DFT results

r2SCAN+rVV10 gives monoclinic Ag₂HgGeTe₂Se₂ [C2] a volume of the conventional unit cell of 453.3 Å³, a number of atoms in the cell of 16 and a volume per atom of 28.33 Å³.